## Hf6FeSe2 (P-62m)
r²SCAN results
shear modulus: 75.5 GPa
Young's modulus: 191 GPa
Poisson ratio: 0.27
density: 12.7 g/cm³
hydrostatic bulk modulus: 136 GPa
universal anisotropy index: 0.19

## CrHfTa (No. 74)
r²SCAN results
shear modulus: 49.4 GPa
Young's modulus: 131 GPa
Poisson ratio: 0.33
density: 12.8 g/cm³
hydrostatic bulk modulus: 126 GPa
universal anisotropy index: 0.36

## As3Ga3In2S3 (No. 25)
r2SCAN+rVV10 results
shear modulus: 22.7 GPa
Young's modulus: 58.4 GPa
Poisson ratio: 0.29
density: 4.69 g/cm³
hydrostatic bulk modulus: 45.3 GPa
universal anisotropy index: 2.2

## Cs6NpO6 (No. 148)
r²SCAN results
shear modulus: 14.1 GPa
Young's modulus: 35.5 GPa
Poisson ratio: 0.26
density: 5.78 g/cm³
hydrostatic bulk modulus: 24.0 GPa
universal anisotropy index: 0.91